crystal	space group	method	result
MgCu4Bi	No. 216	r²SCAN	E_above_hull 102 meV per atom; cohesive energy (E_coh) 3.25 eV/atom; density of states at the Fermi level 0.27 per eV per atom; band-structure Sommerfeld coefficient γ_band 3.78 mJ/(mol K²); mass density 8.83 g cm⁻³; formation enthalpy with spin-orbit coupling 0.041 eV/atom
TiVAl2	No. 123	r²SCAN	E_above_hull 28 meV per atom; cohesive energy (E_coh) 4.51 eV/atom; density of states at the Fermi level 0.49 per eV per atom; band-structure Sommerfeld coefficient γ_band 4.60 mJ/(mol K²); mass density 4.12 g cm⁻³
ZrCuP	P4/nmm	r²SCAN	E_above_hull 118 meV per atom; cohesive energy (E_coh) 5.24 eV/atom; density of states at the Fermi level 0.20 per eV per atom; band-structure Sommerfeld coefficient γ_band 1.41 mJ/(mol K²); mass density 6.92 g cm⁻³
Y3IrPdAl2Sn2	Amm2	r²SCAN	E_above_hull 71 meV per atom; cohesive energy (E_coh) 5.03 eV/atom; density of states at the Fermi level 0.41 per eV per atom; band-structure Sommerfeld coefficient γ_band 8.73 mJ/(mol K²); mass density 7.27 g cm⁻³; formation enthalpy with spin-orbit coupling -0.882 eV/atom
Li2USe3	C2/m	r²SCAN	E_above_hull 0.0 meV per atom; cohesive energy (E_coh) 4.23 eV/atom; density of states at the Fermi level 0.17 per eV per atom; band-structure Sommerfeld coefficient γ_band 2.40 mJ/(mol K²); mass density 5.88 g cm⁻³; formation enthalpy with spin-orbit coupling -1.534 eV/atom
Y8As4S3	C2/m	r²SCAN	E_above_hull 27 meV per atom; cohesive energy (E_coh) 5.44 eV/atom; density of states at the Fermi level 0.45 per eV per atom; band-structure Sommerfeld coefficient γ_band 15.9 mJ/(mol K²); mass density 5.05 g cm⁻³
HfTaGe	P4/nmm	r²SCAN	E_above_hull 22 meV per atom; cohesive energy (E_coh) 6.68 eV/atom; density of states at the Fermi level 0.35 per eV per atom; band-structure Sommerfeld coefficient γ_band 2.49 mJ/(mol K²); mass density 13.11 g cm⁻³; formation enthalpy with spin-orbit coupling -0.621 eV/atom
Sr2ZnAs	Amm2	r2SCAN+rVV10	E_above_hull 114 meV per atom; cohesive energy (E_coh) 2.99 eV/atom; density of states at the Fermi level 0.31 per eV per atom; band-structure Sommerfeld coefficient γ_band 2.92 mJ/(mol K²); mass density 4.57 g cm⁻³
BaNi8As4	No. 87	r²SCAN	E_above_hull 18 meV per atom; cohesive energy (E_coh) 4.36 eV/atom; density of states at the Fermi level 0.63 per eV per atom; band-structure Sommerfeld coefficient γ_band 19.4 mJ/(mol K²); mass density 7.83 g cm⁻³
CaNi4Zn	No. 187	r²SCAN	E_above_hull 0.0 meV per atom; cohesive energy (E_coh) 3.86 eV/atom; density of states at the Fermi level 0.96 per eV per atom; band-structure Sommerfeld coefficient γ_band 13.56 mJ/(mol K²); mass density 6.79 g cm⁻³
NbV3Cr4	No. 123	r²SCAN	E_above_hull 101 meV per atom; cohesive energy (E_coh) 4.22 eV/atom; density of states at the Fermi level 0.93 per eV per atom; band-structure Sommerfeld coefficient γ_band 17.52 mJ/(mol K²); mass density 6.98 g cm⁻³
Mg2RhCu2	No. 166	r²SCAN	E_above_hull 98 meV per atom; cohesive energy (E_coh) 3.51 eV/atom; density of states at the Fermi level 0.37 per eV per atom; band-structure Sommerfeld coefficient γ_band 4.35 mJ/(mol K²); mass density 6.49 g cm⁻³
Co2AuSi4	No. 166	r²SCAN	E_above_hull 61 meV per atom; cohesive energy (E_coh) 4.79 eV/atom; density of states at the Fermi level 0.36 per eV per atom; band-structure Sommerfeld coefficient γ_band 5.95 mJ/(mol K²); mass density 7.35 g cm⁻³; formation enthalpy with spin-orbit coupling -0.289 eV/atom
ScMg5Ag4	No. 123	r²SCAN	E_above_hull 35 meV per atom; cohesive energy (E_coh) 2.57 eV/atom; density of states at the Fermi level 0.46 per eV per atom; band-structure Sommerfeld coefficient γ_band 10.8 mJ/(mol K²); mass density 5.19 g cm⁻³
EuAgTiO4	No. 57	r²SCAN	E_above_hull 92 meV per atom; cohesive energy (E_coh) 5.58 eV/atom; density of states at the Fermi level 0.04 per eV per atom; band-structure Sommerfeld coefficient γ_band 0.70 mJ/(mol K²); mass density 6.87 g cm⁻³
YPd2Ga4	No. 62	r²SCAN	E_above_hull 11 meV per atom; cohesive energy (E_coh) 4.09 eV/atom; density of states at the Fermi level 0.33 per eV per atom; band-structure Sommerfeld coefficient γ_band 5.53 mJ/(mol K²); mass density 7.97 g cm⁻³